Calculations on a neutral Al vacancy in Ti2AlN (R3m) (Al-rich) with DFT (r2SCAN) yield a formation energy of the unrelaxed defect of 3.27 eV.
Calculations on Fe7InCN (F-43m) with DFT (PBEsol) yield an electronic density of states near the Fermi level (within about 0.4 eV) of 1.124 states/eV per atom, a spin polarisation near the Fermi level of -27.28 % and a maximum local spin moment of 3.089 μB.